First-principles data

Formula & Symmetry & Theory & Result \\
\hline
Al3P2As & Imm2 & GGA-PBE & cell volume 260.4 Å³; number of formula units Z 2 \\
NaReN2 & R3m, no. 160 & r²SCAN & conventional cell volume (hexagonal axes) 125.8 Å³; number of formula units Z 3 \\
LaHf2Co9 & R-3m, no. 166 & r²SCAN & unit cell volume (hexagonal axes, Z = 3) 503.3 Å³ \\
Na2HgGeSe4 & I-42m, no. 121 & r²SCAN+SOC & volume of the unit cell (16 atoms) 393.9 Å³ \\
YZr2Rh3 & P4/mmm, no. 123 & HSE & unit-cell volume (6 atoms) 111.3 Å³ \\
lanthanum diarsenide (LaAs2) & Cmmm, no. 65 & GGA-PBEsol & conventional cell volume (12 atoms) 282.5 Å³; volume per atom 23.54 Å³ \\
TiPdGe & P-62m, no. 189 & r²SCAN & unit cell volume (9 atoms) 139.9 Å³ \\
Nb3Ta & Fm-3m, no. 225 & DFT-LDA & unit cell volume (16 atoms) 274.8 Å³; volume per atom 17.17 Å³ \\
MgHf5N6 & C2/m & r²SCAN & conventional cell volume (Z = 2) 273.1 Å³; volume per atom 11.38 Å³ \\
Hf6WO6N6 & R-3 & r²SCAN & cell volume (hexagonal axes) 661.8 Å³; number of formula units Z 3 \\
L12 MgAg3 & Pm-3m & r²SCAN & volume of the unit cell 69.94 Å³; number of atoms in the cell 4 \\
CoPdBe & I4mm, no. 107 & r²SCAN & volume of the conventional unit cell 67.38 Å³; number of formula units Z 2 \\